DFT results

GeSiO₄ (Cmmm); DFT-r2SCAN; conventional cell volume: 102.3 Å³; number of formula units Z: 2; volume per atom: 8.528 Å³
barium triselenide (Cmcm); PET-OMAD-S (machine-learned potential); unit cell volume: 519.8 Å³; number of atoms in the cell: 16
KBi₂ (P6₃/mmc); DFT-PBE; cell volume V: 443.6 Å³; number of formula units Z: 4
B2 TiOs (Pm-3m); DFT-HSE06; unit-cell volume (Z = 1): 28.94 Å³
Mg₇Hg₄ (Ibam); DFT-r2SCAN; conventional cell volume: 950.4 Å³; number of atoms in the cell: 44
VCr₃Ni₃ (P-6m2); DFT-r2SCAN; unit-cell volume: 80.57 Å³; number of formula units Z: 1
C15 SrPd₂; DFT-r2SCAN; unit cell volume (24 atoms): 484.9 Å³; volume per atom: 20.20 Å³
shandite Ni₃Sn₂S₂; DFT-PBE; unit cell volume (hexagonal axes, Z = 3): 361.3 Å³; volume per atom: 17.20 Å³
TiAlGe (P-62m); DFT-PBEsol; unit cell volume (Z = 3): 139.8 Å³
Co (Fm-3m); PET-OMat-S (machine-learned potential); volume of the conventional unit cell: 43.47 Å³; number of atoms in the cell: 4
Ti3Si4C7 (R3m); DFT-r2SCAN; unit-cell volume (hexagonal axes): 482.6 Å³; number of atoms in the cell: 42
θ-tantalum mononitride; DFT-r2SCAN; volume of the conventional unit cell: 21.63 Å³; number of formula units Z: 1
Fe₇Re₆ (R-3m); DFT-PBEsol; unit cell volume (hexagonal axes): 468.1 Å³; number of formula units Z: 3; volume per atom: 12.00 Å³
TlPbPS4 (P21/m); r2SCAN+rVV10; cell volume: 349.3 Å³; number of formula units Z: 2; volume per atom: 24.95 Å³
Pd₇Cu (I4/mmm); SevenNet-l3i5 (machine-learned potential); conventional cell volume: 240.9 Å³; number of atoms in the cell: 16
ScPdP (F-43m); r2SCAN+rVV10; cell volume V: 210.8 Å³; number of formula units Z: 4
AgAs₂ (I4/mmm); DFT-PBE; conventional cell volume (Z = 2): 128.3 Å³; volume per atom: 21.38 Å³
Sc4IrNi2Zn (R-3m); DFT-r2SCAN; conventional cell volume (hexagonal axes): 399.7 Å³; number of atoms in the cell: 24
Mg₈Mo₁₆O₃₁N (Cm); r2SCAN+U; cell volume V (112 atoms): 1353 Å³
ZrNiCu (P-62m); DFT-r2SCAN; volume of the unit cell: 133.2 Å³; number of formula units Z: 3
Ba2CaBr6 (I4/m); r2SCAN+rVV10; unit cell volume (18 atoms): 592.4 Å³
Zr₂S₂TeSe (Pmc2₁); rev-vdW-DF2; unit cell volume: 308.3 Å³; number of atoms in the cell: 12
YScC (P2/m); DFT-HSE06; volume of the unit cell (Z = 2): 121.9 Å³; volume per atom: 20.32 Å³
Ru₂₂H₃ (P2₁/m); DFT-r2SCAN; unit cell volume (50 atoms): 618.0 Å³